First-principles data

G₀W₀@r2SCAN gives Fe(SO₄)F (iron fluorosulfate) [C2/c, No. 15] (start: r²SCAN) a G₀W₀(r²SCAN) bandgap of 4.22 eV, a minimum spin-conserving direct band gap (r2SCAN+G0W0) of 4.24 eV, an exchange splitting of the conduction band minimum from G0W0 on top of r2SCAN of 0.00 eV and a VBM spin splitting from G0W0 with an r2SCAN starting point of 0.00 eV.
G₀W₀@r2SCAN predicts that KCrS2 [R-3m] (start: r²SCAN) has a G₀W₀(r²SCAN) bandgap of 2.76 eV, a minimum spin-conserving direct band gap (r2SCAN+G0W0) of 2.86 eV, an exchange splitting of the conduction band minimum from G0W0 on top of r2SCAN of 0.18 eV and a VBM spin splitting from G0W0 with an r2SCAN starting point of 0.51 eV.
G₀W₀@r2SCAN gives CdMn₃O₄ [Pm3̄m, No. 221] (start: r²SCAN) a G₀W₀(r²SCAN) bandgap of 2.19 eV, a minimum spin-conserving direct band gap (r2SCAN+G0W0) of 2.19 eV, an exchange splitting of the conduction band minimum from G0W0 on top of r2SCAN of 0.00 eV and a VBM spin splitting from G0W0 with an r2SCAN starting point of 0.00 eV.
G₀W₀@r2SCAN predicts that CrVO₃ [R3c, No. 161] (start: r²SCAN) has a G₀W₀(r²SCAN) bandgap of 1.48 eV, a minimum spin-conserving direct band gap (r2SCAN+G0W0) of 1.50 eV, an exchange splitting of the conduction band minimum from G0W0 on top of r2SCAN of 0.00 eV and a VBM spin splitting from G0W0 with an r2SCAN starting point of 0.00 eV.